compound & space group & functional & result \\
\hline
YNi4Ga & Cmmm & r2SCAN+rVV10 & volume of the unit cell 163.6 Å³; number of atoms in the cell 12 \\
Au$_6$CdPd & #139 & HSE06 & unit-cell volume (16 atoms) 279.1 Å³ \\
Pt5Ni7 & P2 & MACE-MPA-0 (machine-learned potential) & cell volume (12 atoms) 157.6 Å³; volume per atom 13.14 Å³ \\
In3Al3Sb2PAs3 & P31m & PBE & volume of the unit cell (Z = 1) 335.6 Å³; volume per atom 27.97 Å³ \\
FeNa$_2$Se$_2$ & #72 & r2SCAN & volume of the unit cell 460.2 Å³; number of atoms in the cell 20 \\
Rb$_2$S$_3$Si & #12 & HSE06 & volume of the unit cell (Z = 4) 738.2 Å³ \\
CrF$_7$Mo & #5 & r2SCAN+U+rVV10 & volume of the unit cell 442.1 Å³; number of atoms in the cell 36 \\
TiS$_2$ (titanium(IV) sulfide) & #122 & r2SCAN & unit-cell volume 310.0 Å³; number of formula units Z 4 \\
Ag₁₀Te₄SeS & No. 5 & r2SCAN & volume of the unit cell 825.6 Å³; number of formula units Z 2 \\
BiCa$_2$ & #139 & r2SCAN & cell volume V 397.1 Å³; number of atoms in the cell 12 \\
Ho$_5$N$_6$Y & #12 & r2SCAN & cell volume (24 atoms) 344.2 Å³ \\
Hf$_3$MnRu$_2$ & #123 & MACE-MPA-0 (machine-learned potential) & unit-cell volume (Z = 1) 99.62 Å³ \\